Q: What does PBEsol give for a (001)-oriented surface of orthorhombic perovskite YInO3 (10.9 Å thin film) (remark: doubtful: the cell isn't fully relaxed)?
A: The surface IP is 5.68 eV.

Task: estimate the r²SCAN result for the (001) surface of PdP2O6 [Pmna] (ending in half a plane of O over 2 O and PdP2, from the bulk band edges).
Answer: surface IP 8.25 eV

Task: estimate the HSE06 result for a (100)-oriented slab of K2NaScF6 (film thickness ~12 Å).
Answer: IP 8.22 eV

Task: estimate the HSE06 result for a (10-1)-oriented surface of monoclinic BaSi2O5 [#15] (terminated by O (out of SiO), with Ba, half a layer of O, Si (out of SiO) and O beneath, from the bulk band edges).
Answer: surface IP 6.58 eV